{"formula": "Sn4As2Se", "sg": "I4/mmm", "xc": "r2SCAN+rVV10", "cell volume [Å³]": 372.7, "number of formula units Z": 2}
{"formula": "CsLiCeBr6", "sg": "P-31c", "xc": "r2SCAN+rVV10", "unit cell volume (Z = 2) [Å³]": 701.3, "volume per atom [Å³]": 38.96}
{"formula": "MgCdZn6O8", "sg": "Cm", "xc": "PBE", "unit-cell volume [Å³]": 410.1, "number of formula units Z": 2}
{"formula": "Mg4Zn3Cd3Se8Te2", "sg": "Cm", "xc": "PBEsol", "unit cell volume [Å³]": 1073, "number of formula units Z": 2}